Ga3BNAs3 (Amm2) | GGA-PBEsol | shear modulus (Hill average) 61.64 GPa | Young's modulus (Hill average) 152.8 GPa | Poisson's ratio (Hill average) 0.240 | Vickers hardness (empirical estimate) 9.307 GPa | longitudinal speed of sound in a polycrystal 5.700 km/s | transverse speed of sound in a polycrystal 3.335 km/s
CdSn3O4 (I4mm) | HSE06+D3(BJ) (remark: doubtful: it includes the strain energy of another functional's geometry) | formation energy -1.17 eV/atom